| Formula | Symmetry | Theory | Result |
|---|---|---|---|
| PbNbO3 | I4/m | PBEsol | conventional cell volume 610.7 Å³; number of atoms in the cell 40 |
| bismuth antimonide (BiSb) | R3m, No. 160 | r2SCAN+rVV10 | conventional cell volume (hexagonal axes) 199.1 Å³; number of formula units Z 3; volume per atom 33.18 Å³ |
| PrThCo4 | R3m, No. 160 | r²SCAN | conventional cell volume (hexagonal axes) 296.8 Å³; number of atoms in the cell 18; volume per atom 16.49 Å³ |
| cadmium aluminum oxide (CdAl2O4) | Imma, No. 74 | PBEsol | conventional cell volume 297.3 Å³; number of formula units Z 4; volume per atom 10.62 Å³ |
| Mg2NiCu | Fm-3m, No. 225 | MACE-MPA-0 (machine-learned potential) | conventional cell volume 239.4 Å³; number of atoms in the cell 16; volume per atom 14.97 Å³ |
| Ba2RuNbO6 | I4/mmm, No. 139 | r²SCAN | conventional cell volume 266.2 Å³; number of formula units Z 2 |
| InGa3Al4SbAs7 | P1 | PET-OMAD-S (machine-learned potential) | conventional cell volume 387.8 Å³; number of atoms in the cell 16 |
| μ-Ta6Co7 | - | MACE-MPA-0 (machine-learned potential) | conventional cell volume (hexagonal axes, 39 atoms) 537.1 Å³ |
| hexagonal close-packed osmium | - | r²SCAN | conventional cell volume (2 atoms) 28.09 Å³ |
| Ag3Sb | P6_3/mmc, No. 194 | LDA | conventional cell volume 156.2 Å³; number of atoms in the cell 8 |
| Cd3BeSe4 | P-43m, No. 215 | HSE06+D3 | conventional cell volume 194.7 Å³; number of atoms in the cell 8 |
| ErIrPb | P-62m | r²SCAN | conventional cell volume (9 atoms) 193.1 Å³; volume per atom 21.46 Å³ |